DFT (r2SCAN) predicts that PaGe$_3$ in Pm$\bar{3}$m has a magnetic moment per formula unit of 0.00 μB.
r2SCAN0 gives cubic pyrochlore scandium digermanate a magnetic moment per formula unit of 0.00 μB.
r2SCAN+rVV10 predicts that CdMgS$_2$ in Cmmm has a magnetic moment per formula unit of 0.00 μB.
DFT-PBEsol predicts that RhNi3Ag2 in P1 (remark: doubtful: the cells may differ in a second way, such as a distortion that only some of them made, so their differences needn't come from the stated change; another spin order may be lower) has a magnetic moment per formula unit of 1.92 μB.
DFT-PBEsol predicts that InSi in Cccm has a magnetic moment per formula unit of 0.00 μB.
r2SCAN+U+rVV10 gives NiMgCs$_2$Br$_6$ in R$\bar{3}$m a magnetic moment per formula unit of 0.00 μB.
DFT (r2SCAN) gives CdPdLu in P$\bar{6}$2m a magnetic moment per formula unit of 0.00 μB.
DFT (r2SCAN) predicts that V$_3$BaNS$_4$ in Pmmn has a magnetic moment per formula unit of 0.00 μB.
r2SCAN+U+rVV10 predicts that MnAg$_2$SrBr$_8$ in P2/m has a magnetic moment per formula unit of 3.0 μB.
DFT-PBE predicts that AlCuI$_4$ in I$\bar{4}$ has a magnetic moment per formula unit of 0.00 μB.
DFT (r2SCAN) predicts that Fe$_4$Mn$_3$SrO$_{12}$ in Immm (remark: another spin order may be lower) has a magnetic moment per formula unit of 3.62 μB.
DFT-PBEsol predicts that TaVSe$_4$ in Cmmm (remark: another spin order may be lower) has a magnetic moment per formula unit of 1.71 μB.
r2SCAN+U predicts that iron titanium trioxide in Cc has a magnetic moment per formula unit of 0.00 μB.
DFT (r2SCAN) predicts that Os$_2$RuO$_6$ in P4$_2$/mnm has a magnetic moment per formula unit of 0.20 μB.
r2SCAN+rVV10 gives vacancy-ordered double perovskite rubidium hexabromotellurate(IV) in Fm$\bar{3}$m a magnetic moment per formula unit of 0.00 μB.
DFT-PBE predicts that vacancy-ordered double perovskite Cs2WBr6 in Fm-3m has a magnetic moment per formula unit of 2.00 μB.
r2SCAN+rVV10 gives LiH6AsO6 in P31c a magnetic moment per formula unit of 0.00 μB.
r2SCAN+rVV10 gives iridium(IV) selenide in Pnnm a magnetic moment per formula unit of 0.00 μB.
HSEsol gives AlFeCrW in F$\bar{4}$3m a magnetic moment per formula unit of 1.00 μB.
DFT-PBE predicts that ThRhBi in F-43m has a magnetic moment per formula unit of 0.00 μB.
r2SCAN+rVV10 gives ThAsTe2 in Cmcm a magnetic moment per formula unit of 0.00 μB.
DFT (r2SCAN) gives VK$_2$AsO$_5$ in Pma2 a magnetic moment per formula unit of 0.00 μB.
r2SCAN+rVV10 predicts that RbBiSb in C2/m has a magnetic moment per formula unit of 0.00 μB.
DFT (r2SCAN) gives Mn$_4$SeS$_3$ in Imm2 a magnetic moment per formula unit of 0.00 μB.